Computed values

LaAuSb2 (No. 129) was studied in r2SCAN, where its plasma energy ħω_p equals 4.5 eV, its Fermi-surface rms of the electron group velocity equals 0.97 ×10⁶ m/s, its spin-summed Fermi-level DOS equals 0.22 per eV per atom, its λep equals 0.41, its λtr equals 0.74 and its phonon energy at 50% of the integrated transport EPC strength λtr equals 8.9 meV. Ir2ZnAl (P4/mmm) was studied in PBEsol + SOC, where its plasma energy ħω_p along a equals 6.4 eV and its c-axis plasma frequency equals 5.8 eV. Within r2SCAN, Ca4In2N (No. 141) is found to have a plasma energy ħω_p of 2.6 eV, a Fermi-surface rms of the electron group velocity of 0.45 ×10⁶ m/s, a spin-summed Fermi-level DOS of 0.31 per eV per atom, a λep of 0.23, a λtr of 0.24 and a phonon energy at 50% of the integrated transport EPC strength λtr of 10 meV. SrNiGe (No. 62) was studied in r2SCAN, where its plasma energy ħω_p equals 2.5 eV, its Fermi-surface rms of the electron group velocity equals 0.31 ×10⁶ m/s, its spin-summed Fermi-level DOS equals 0.54 per eV per atom, its λep equals 0.33, its λtr equals 0.32 and its phonon energy at 50% of the integrated transport EPC strength λtr equals 12 meV. EuCuSb (No. 194) was studied in PBEsol, where its plasma frequency of the majority-spin carriers equals 1.7 eV, its Fermi-level DOS of majority-spin electrons equals 0.37 per eV per atom, its e–ph coupling parameter λ_maj of majority-spin electrons equals 0.21, its majority-spin transport electron-phonon coupling constant equals 0.22, its ħω_p (minority spin) equals 0.60 eV and its minority-spin electronic density of states N_↓(EF) equals 0.008 per eV per atom. Within r2SCAN, BaPd2As2 (P4/mmm) is found to have a plasma energy ħω_p of 4.2 eV, a Fermi-surface rms of the electron group velocity of 0.79 ×10⁶ m/s, a spin-summed Fermi-level DOS of 0.24 per eV per atom, a λep of 0.43, a λtr of 0.43 and a phonon energy at 50% of the integrated transport EPC strength λtr of 8.6 meV. HfGeS (No. 129) was studied in PBEsol + SOC, where its plasma energy ħω_p equals 3.0 eV, its Fermi-surface rms of the electron group velocity equals 0.59 ×10⁶ m/s, its spin-summed Fermi-level DOS equals 0.17 per eV per atom, its λep equals 0.17, its λtr equals 0.19 and its phonon energy at 50% of the integrated transport EPC strength λtr equals 18 meV. LuFe2B2 (No. 139) was studied in PBEsol, where its plasma frequency of the majority-spin carriers equals 3.9 eV, its Fermi-level DOS of majority-spin electrons equals 0.28 per eV per atom, its e–ph coupling parameter λ_maj of majority-spin electrons equals 0.66, its majority-spin transport electron-phonon coupling constant equals 0.62, its ħω_p (minority spin) equals 2.2 eV and its minority-spin electronic density of states N_↓(EF) equals 0.32 per eV per atom. Ag9ZnIn2 (No. 123) was studied in r2SCAN, where its plasma energy ħω_p equals 7.6 eV, its Fermi-surface rms of the electron group velocity equals 1.20 ×10⁶ m/s, its ω_log equals 8.7 meV, its root-mean-square phonon energy ħω_2 weighted by electron–phonon coupling equals 11 meV, its product λ⟨ω²⟩ of electron-phonon coupling strength and mean-square phonon energy equals 40 meV² and its phonon energy at which the cumulative electron-phonon coupling λ(ω) reaches half its total equals 9.4 meV. Within r2SCAN, Y4Sb3Te (No. 47) is found to have a plasma energy ħω_p of 3.5 eV, a Fermi-surface rms of the electron group velocity of 0.75 ×10⁶ m/s, a spin-summed Fermi-level DOS of 0.25 per eV per atom, a λep of 0.17, a λtr of 0.22 and a phonon energy at 50% of the integrated transport EPC strength λtr of 17 meV. Zr6GaBi2 (No. 189) was studied in PBEsol + SOC, where its plasma energy ħω_p along a equals 1.4 eV and its c-axis plasma frequency equals 2.9 eV. ScRhSi2 (Pnma) was studied in r2SCAN, where its plasma energy ħω_p equals 2.5 eV, its Fermi-surface rms of the electron group velocity equals 0.48 ×10⁶ m/s, its ω_log equals 25 meV, its root-mean-square phonon energy ħω_2 weighted by electron–phonon coupling equals 29 meV, its product λ⟨ω²⟩ of electron-phonon coupling strength and mean-square phonon energy equals 190 meV² and its phonon energy at which the cumulative electron-phonon coupling λ(ω) reaches half its total equals 26 meV. CaAg8Zn4 (No. 139) was studied in r2SCAN, where its plasma energy ħω_p along a equals 6.6 eV and its c-axis plasma frequency equals 6.9 eV. C15 ThMg2 was studied in r2SCAN, where its plasma energy ħω_p equals 3.7 eV, its Fermi-surface rms of the electron group velocity equals 0.41 ×10⁶ m/s, its spin-summed Fermi-level DOS equals 0.79 per eV per atom, its λep equals 0.66, its λtr equals 0.65 and its phonon energy at 50% of the integrated transport EPC strength λtr equals 6.5 meV. Nb5Si3B (P63/mcm) was studied in r2SCAN, where its plasma energy ħω_p equals 3.6 eV, its Fermi-surface rms of the electron group velocity equals 0.39 ×10⁶ m/s, its ω_log equals 25 meV, its root-mean-square phonon energy ħω_2 weighted by electron–phonon coupling equals 31 meV, its product λ⟨ω²⟩ of electron-phonon coupling strength and mean-square phonon energy equals 460 meV² and its phonon energy at which the cumulative electron-phonon coupling λ(ω) reaches half its total equals 22 meV. LaNi2Al5 (Immm) was studied in r2SCAN, where its plasma energy ħω_p equals 4.9 eV, its Fermi-surface rms of the electron group velocity equals 0.71 ×10⁶ m/s, its ω_log equals 20 meV, its root-mean-square phonon energy ħω_2 weighted by electron–phonon coupling equals 25 meV, its product λ⟨ω²⟩ of electron-phonon coupling strength and mean-square phonon energy equals 160 meV² and its phonon energy at which the cumulative electron-phonon coupling λ(ω) reaches half its total equals 22 meV.